Computed values

1. Zr8In in I4/mmm: r2SCAN meta-GGA unit cell volume (18 atoms) 414.2 Å³
2. Gd2Li2In in P4/mbm: HSE12s unit cell volume (Z = 2) 246.8 Å³, volume per atom 24.68 Å³
3. HfAu3 in Pmmn: DFT (PBEsol) unit cell volume (8 atoms) 140.4 Å³
4. θ-TaN in P-6m2: HSE06 hybrid DFT unit cell volume 21.34 Å³, number of formula units Z 1
5. TiMn3Co4 in Im-3m: DFT (PBEsol) unit cell volume (16 atoms) 183.8 Å³
6. LiCa2ScSe4 in Cmmm: r2SCAN+rVV10 unit cell volume 377.6 Å³, number of formula units Z 2, volume per atom 23.60 Å³
7. LaRhSb2 in P4/nmm: DFT (PBEsol) unit cell volume 193.7 Å³, number of formula units Z 2
8. Nb6MgPd3 in Amm2: PET-OMat-S (machine-learned potential) unit cell volume (Z = 2) 348.8 Å³, volume per atom 17.44 Å³
9. Ba6IrSb in R3: r2SCAN meta-GGA unit cell volume (hexagonal axes) 1381 Å³, number of atoms in the cell 24, volume per atom 57.54 Å³
10. PtNiGeSi in P21/m: MACE-MPA-0 (machine-learned potential) unit cell volume (Z = 2) 116.5 Å³
11. Ti5VRu6 in Immm: r2SCAN meta-GGA unit cell volume (24 atoms) 341.3 Å³, volume per atom 14.22 Å³
12. WMoIrPt in Pmmm: PET-OMAD-S (machine-learned potential) unit cell volume 59.15 Å³, number of atoms in the cell 4
13. CaY5Pd6 in Immm: r2SCAN meta-GGA unit cell volume 515.0 Å³, number of atoms in the cell 24
14. Ti3GaB in Pm-3m: r2SCAN meta-GGA unit cell volume (Z = 1) 75.86 Å³
15. Co2ZrSn in P4/mmm: r2SCAN meta-GGA unit cell volume (4 atoms) 64.60 Å³
16. Sc2AuZn2 in Cm: r2SCAN meta-GGA unit cell volume 367.6 Å³, number of atoms in the cell 20, volume per atom 18.38 Å³
17. Gd8MgZn in P4/mmm: DFT (PBE) unit cell volume 300.7 Å³, number of atoms in the cell 10
18. Hf4PtCu in P4/mmm: TM unit cell volume (Z = 1) 111.5 Å³
19. BiAlPAs in Cc: MACE-MPA-0 (machine-learned potential) unit cell volume (16 atoms) 410.0 Å³, volume per atom 25.63 Å³
20. HgSnSeTe in P63mc: rev-vdW-DF2 unit cell volume 269.8 Å³, number of formula units Z 2
21. NiAl2 in Fm-3m: DFT (PBEsol) unit cell volume (Z = 4) 178.7 Å³
22. SrPt2Si in P6222: r2SCAN meta-GGA unit cell volume 243.2 Å³, number of formula units Z 3
23. In3Al2Ga2N2As5 in Cm: r2SCAN meta-GGA unit cell volume (Z = 2) 586.4 Å³
24. SnAs3 in R-3m: r2SCAN meta-GGA unit cell volume (hexagonal axes) 585.8 Å³, number of atoms in the cell 24
25. Sr2ScTaO6 in P4/mmm: DFT (PBEsol) unit cell volume 131.5 Å³, number of atoms in the cell 10
26. YZrN2 in P4/mmm: DFT-LDA unit cell volume (4 atoms) 50.10 Å³, volume per atom 12.53 Å³
27. Fe3GaSi2 in P6/mmm: r2SCAN meta-GGA unit cell volume (6 atoms) 81.00 Å³, volume per atom 13.50 Å³
28. NiAg3 in Pm-3m: AM05 unit cell volume (4 atoms) 60.18 Å³
29. Sr3Au2Sn2 in C2/m: r2SCAN meta-GGA unit cell volume (14 atoms) 431.9 Å³
30. Zr5FePt3 in P63/mcm: r2SCAN meta-GGA unit cell volume (Z = 2) 336.6 Å³
31. 1T-TiSe2: PBE+D3(BJ) unit cell volume 61.60 Å³, number of atoms in the cell 3
32. BaCuSbTe3 in P21/m: SG4 unit cell volume 374.1 Å³, number of formula units Z 2